Simulation summary

Compound; Space group; Case; Theory; Result
Ca2Au3Si; Pmm2; -; r2SCAN; "convex hull distance ΔE_hull 33 meV per atom; atomization energy per atom 3.91 eV per atom; density of states at the Fermi energy 0.35 per eV per atom; unrenormalised electronic heat capacity coefficient 4.98 mJ/(mol K²); density 8.90 g/cm^3; spin-orbit-corrected formation energy per atom -0.743 eV per atom"
NaCl-type dysprosium arsenide (DyAs); -; -; r2SCAN; "lattice vibrational entropy at 50 K 8.4 J/(mol K); lattice vibrational entropy at 100 K 27.6 J/(mol K); lattice vibrational entropy at 200 K 56.6 J/(mol K); lattice vibrational entropy at 298 K 75.4 J/(mol K); lattice vibrational entropy at 600 K 109.6 J/(mol K); lattice vibrational entropy at 1000 K 134.8 J/(mol K)"
stannite Cu2HgSiTe4; I-42m; -; PET-OMAD-S (machine-learned potential); "frequency of the lowest Γ-point optical mode (negative values denote imaginary frequencies) 31.27 cm^-1; mean linear thermal expansivity at 300 K 7.093 ×10⁻⁶ K⁻¹; average Grüneisen parameter at 300 K 0.796; heat capacity at 300 K under constant pressure 191.36 J/(mol K); third-law entropy at 298.15 K 342.88 J/(mol K)"
HoRuB4; Pbam; -; r2SCAN; "convex hull distance ΔE_hull 0.0 meV per atom; density of states at the Fermi energy 0.13 per eV per atom; unrenormalised electronic heat capacity coefficient 1.92 mJ/(mol K²); density 8.54 g/cm^3"
Ir2CoAl4; R-3m; (0001) face, 6.6 Å thick layer; PBEsol+DMFT; Sommerfeld constant 9.576 mJ/(mol K²)
Ag2Cu2AsO6; C2/m; -; r²SCAN+U; "convex hull distance ΔE_hull 59 meV per atom; density of states at the Fermi energy 0.41 per eV per atom; unrenormalised electronic heat capacity coefficient 10.6 mJ/(mol K²); density 6.44 g/cm^3"
Ho10Mn13C18; I-43m; -; r2SCAN; "convex hull distance ΔE_hull 0.0 meV per atom; density of states at the Fermi energy 0.11 per eV per atom; unrenormalised electronic heat capacity coefficient 10.7 mJ/(mol K²); density 8.30 g/cm^3; non-4f contribution to the total magnetic moment 5.09 μB per formula unit"
CdBi2; Pnnm; -; r²SCAN+rVV10; "convex hull distance ΔE_hull 77 meV per atom; atomization energy per atom 2.06 eV per atom; density of states at the Fermi energy 0.47 per eV per atom; unrenormalised electronic heat capacity coefficient 3.30 mJ/(mol K²); density 9.63 g/cm^3; spin-orbit-corrected formation energy per atom 0.095 eV per atom"
AgTeSe2; I4/mmm; -; r2SCAN; "convex hull distance ΔE_hull 68 meV per atom; atomization energy per atom 2.55 eV per atom; density of states at the Fermi energy 0.57 per eV per atom; unrenormalised electronic heat capacity coefficient 5.40 mJ/(mol K²); density 6.94 g/cm^3; spin-orbit-corrected formation energy per atom 0.003 eV per atom"
SrMg2N2; P-3m1; -; first-order quasi-harmonic phonons in HSE06 (with r²SCAN's k-mesh correction); "HSE06 bulk modulus (Reuss average) at 300 K 97.9 GPa; HSE06 mean CLTE, 300 K to 1000 K 12.7 ×10⁻⁶ K⁻¹; average linear thermal expansion coefficient at 300 K (HSE06) 11.1 ×10⁻⁶ K⁻¹; HSE06-calculated mean Grüneisen constant at 300 K 1.43; Cp(300 K) from HSE06 102.5 J/(mol K); isochoric temperature derivative of pressure at 300 K from the HSE06 hybrid functional 3.33 MPa/K"
hexagonal potassium hexafluorogermanate (K2GeF6); P63mc; -; r2SCAN; "CV at 50 K 55.8 J/(mol K); CV at 100 K 106.2 J/(mol K); CV at 200 K 162.0 J/(mol K); CV at 298 K 188.1 J/(mol K); CV at 600 K 213.3 J/(mol K); CV at 1000 K 220.5 J/(mol K)"
WCuAl2; P4/mmm; -; PET-OMAD-S (machine-learned potential); "frequency of the lowest Γ-point optical mode (negative values denote imaginary frequencies) 146.8 cm^-1; mean linear thermal expansivity at 300 K 15.56 ×10⁻⁶ K⁻¹; average Grüneisen parameter at 300 K 2.716; heat capacity at 300 K under constant pressure 93.44 J/(mol K); third-law entropy at 298.15 K 114.16 J/(mol K)"
AgB3O5; Pna21; -; r2SCAN; "CV at 50 K 20.7 J/(mol K); CV at 100 K 44.1 J/(mol K); CV at 200 K 85.5 J/(mol K); CV at 298 K 119.7 J/(mol K); CV at 600 K 180.0 J/(mol K); CV at 1000 K 205.2 J/(mol K)"
BaZnMnTe3; Cmcm; -; r²SCAN+rVV10; "CV at 50 K 82.8 J/(mol K); CV at 100 K 124.8 J/(mol K); CV at 200 K 142.2 J/(mol K); CV at 298 K 146.4 J/(mol K); CV at 600 K 148.8 J/(mol K); CV at 1000 K 149.4 J/(mol K)"
NbW2S4Te2; Cm; -; PBEsol+DMFT; Sommerfeld constant 8.397 mJ/(mol K²)
V4ReRu; P4/mmm; -; r2SCAN; "convex hull distance ΔE_hull 0.0 meV per atom; atomization energy per atom 5.81 eV per atom; density of states at the Fermi energy 0.55 per eV per atom; unrenormalised electronic heat capacity coefficient 7.74 mJ/(mol K²); density 10.16 g/cm^3; spin-orbit-corrected formation energy per atom -0.385 eV per atom"